First-principles data

Na2InGaSe4 [I-4], at 1.5 GPa by HSE06 -> volume change -5.573 %
amorphous SiO₂/HfO₂ interface modified by an oxide layer of 75 at.% B and 25 at.% Mg on a cation basis by r²SCAN (remark: a learned potential made the glass) -> gate threshold voltage shift -0.362 V, Δt (thickness added to the stack) 1.99 Å, relative energy per cation (crystalline oxide = 0) 0.088 eV